Computed values

| compound | symmetry | system | functional | remark | result | measured |
|---|---|---|---|---|---|---|
| TiRh2Cd | P4/mmm | - | r²SCAN | - | bare plasma frequency ω$_{pl}$ 2.29 eV; square root of the mean-square Fermi velocity 4.35 ×10⁵ m/s; ρλ 46.3 ×10⁻¹⁶ Ω m²; plasma frequency along the direction where it is lowest 1.41 eV; plasma frequency along the direction where it is highest 2.62 eV; resistivity × MFP along the best axis 35.6 ×10⁻¹⁶ Ω m² | - |
| ScMgZrIr | F-43m | - | r²SCAN | - | d$_{NN}$(Mg–Zr) 2.90 angstrom; d$_{NN}$(Sc–Ir) 2.90 angstrom; d$_{NN}$(Sc–Mg) 2.90 angstrom | - |
| CaLaCrMoO6 | Pc | - | r²SCAN+U and HSE06 | - | elastic modulus c$_{11}$ 285 GPa; elastic modulus c$_{12}$ 167 GPa; elastic modulus c$_{13}$ 115 GPa; elastic modulus c$_{22}$ 273 GPa; elastic modulus c$_{23}$ 107 GPa; elastic modulus c$_{33}$ 342 GPa | - |
| C$_5$H$_5$Br$_2$N$_3$ | No. 60 | - | r²SCAN+rVV10 | - | effective mass of electrons 2.60 m0 | - |
| Pt$_9$Al | No. 2 | (10-2)-oriented surface | r²SCAN | - | work function 5.60 eV | - |
| Fr$_2$ZnTe$_2$ | No. 15 | neutral hydrogen interstitial (H$_{i}$), 30-atom cell | LDA | doubtful: differences from other cells or methods may come from unequal k-meshes, smearings or other settings | largest local magnetic moment (spin contribution) 0.224 μ_B | - |
| fcc Pt(100)/half-Heusler NbFeSb(100) | - | - | r²SCAN+rVV10 with HSE06 band edges | this method failed a lab check: a barrier's change between two metals on one substrate | Schottky barrier to the conduction band 0.50 eV; Schottky barrier to the valence band 0.76 eV | - |
| Y3Fe5O12 | Ia-3d | - | PBE0 | - | second-order elastic constant C$_{33}$ 271 GPa; second-order elastic constant C$_{44}$ 78.7 GPa; second-order elastic constant C$_{66}$ 78.7 GPa | C44 = 76.4 GPa (298 K) |